At the r2SCAN meta-GGA level, ordered Mg0.5Zn0.5Sn [P4/mmm] shows a product of resistivity and electron mean free path along the least favourable axis of 8.75 ×10⁻¹⁶ Ω m².
At the r2SCAN meta-GGA level, MgAg2 [I4/mmm] shows a product of resistivity and electron mean free path along the least favourable axis of 9.44 ×10⁻¹⁶ Ω m².
At the r2SCAN meta-GGA level, Ti3Au4In [P4/mmm] shows a product of resistivity and electron mean free path along the least favourable axis of 15.9 ×10⁻¹⁶ Ω m² and a current spin polarisation P of -7 %.
According to r2SCAN meta-GGA, Ti2AlC [R-3m] has a product of resistivity and electron mean free path along the least favourable axis of 64.9 ×10⁻¹⁶ Ω m².
At the r2SCAN meta-GGA level, Mg8Pt2Au [C2/m] shows a product of resistivity and electron mean free path along the least favourable axis of 15.8 ×10⁻¹⁶ Ω m².
At the r2SCAN meta-GGA level, Hf2AuAl2 [C2/m] shows a product of resistivity and electron mean free path along the least favourable axis of 29.6 ×10⁻¹⁶ Ω m².
According to r2SCAN+rVV10, BiSn4Te5 [I4/m] has a product of resistivity and electron mean free path along the least favourable axis of 26.6 ×10⁻¹⁶ Ω m².
According to r2SCAN meta-GGA, Sr2Pd4Si3 [Cmce] has a product of resistivity and electron mean free path along the least favourable axis of 21.5 ×10⁻¹⁶ Ω m².